DFT results

compound & space group & functional & remark & result \\
\hline
TiTa$_4$W$_3$ & Pmmm & r²SCAN & - & crystallographic density D$_x$ 16.20 g cm⁻³; energy relative to the most stable decomposition products 22 meV atom⁻¹; energy of cohesion 7.61 eV atom⁻¹; density of states at the Fermi level 0.84 per eV per atom \\
ErOI & P4/nmm & r²SCAN+rVV10 & - & crystallographic density D$_x$ 7.46 g cm⁻³; energy relative to the most stable decomposition products -131 meV atom⁻¹ \\
RuIrO$_3$ & P$\bar{1}$ & r²SCAN & - & crystallographic density D$_x$ 10.34 g cm⁻³; energy relative to the most stable decomposition products 117 meV atom⁻¹; energy of cohesion 5.28 eV atom⁻¹; density of states at the Fermi level 0.48 per eV per atom \\
CoRhTe$_6$ & R$\bar{3}$ & r²SCAN & - & crystallographic density D$_x$ 7.96 g cm⁻³ \\
Ti$_5$Bi$_4$ & I4/m & r²SCAN & - & crystallographic density D$_x$ 8.28 g cm⁻³; energy relative to the most stable decomposition products -22 meV atom⁻¹; energy of cohesion 3.88 eV atom⁻¹; density of states at the Fermi level 0.54 per eV per atom \\
amorphous Ga2O3 & - & r²SCAN+rVV10 & a learned potential made the glass & volumetric mass density 5.35 g cm⁻³ \\
monoclinic Li₂MgSiTe₄ & C2/m & r²SCAN+rVV10 & - & crystallographic density D$_x$ 4.15 g cm⁻³; energy of cohesion 3.08 eV atom⁻¹ \\
Hf5N4 & I4/m & r²SCAN & - & crystallographic density D$_x$ 13.62 g cm⁻³; energy relative to the most stable decomposition products 43 meV atom⁻¹; energy of cohesion 7.37 eV atom⁻¹; density of states at the Fermi level 0.44 per eV per atom \\
CoNi3 & P63/mmc & PBEsol & - & crystallographic density D$_x$ 9.37 g cm⁻³; density of states at the Fermi level 1.67 per eV per atom \\
Ca$_4$Mo$_3$O$_{10}$ & I4/mmm & r²SCAN & - & crystallographic density D$_x$ 4.73 g cm⁻³; energy relative to the most stable decomposition products 117 meV atom⁻¹; energy of cohesion 5.76 eV atom⁻¹; density of states at the Fermi level 0.20 per eV per atom \\
Pb4Rh2Au2CN & I4/mmm & r²SCAN & - & crystallographic density D$_x$ 11.56 g cm⁻³; average nearest-neighbor distance 2.405 Å; a-axis lattice constant 7.388 Å; c 7.657 Å; average nearest-neighbor distance at the 2-coordinate Pb site 2.612 Å \\
melt-quenched amorphous (Al$_2$O$_3$)$_{0.25}$(SiO$_2$)$_{0.5}$(K$_2$O)$_{0.179}$(SrO)$_{0.071}$ & - & r²SCAN+rVV10 & a learned potential made the glass; the cells have voids & mass density ρ$_m$ 2.52 g cm⁻³ \\
melt-quenched amorphous Ge$_{28}$Se$_{49}$S$_{23}$ & - & r²SCAN+rVV10 & a learned potential made the glass & mass density ρ$_m$ 3.64 g cm⁻³ \\
ReRh$_2$Pt$_2$ & C2/m & r²SCAN & - & crystallographic density D$_x$ 18.00 g cm⁻³; energy relative to the most stable decomposition products 37 meV atom⁻¹; energy of cohesion 6.06 eV atom⁻¹; density of states at the Fermi level 1.17 per eV per atom \\
SiTeS$_4$ & P2$_1$/c & r²SCAN+rVV10 & - & crystallographic density D$_x$ 3.22 g cm⁻³; energy relative to the most stable decomposition products 30 meV atom⁻¹; energy of cohesion 3.62 eV atom⁻¹ \\
Hg4Cd30Te & P1 & r²SCAN+rVV10 & - & crystallographic density D$_x$ 9.07 g cm⁻³; energy relative to the most stable decomposition products 25 meV atom⁻¹; energy of cohesion 1.30 eV atom⁻¹; density of states at the Fermi level 0.22 per eV per atom \\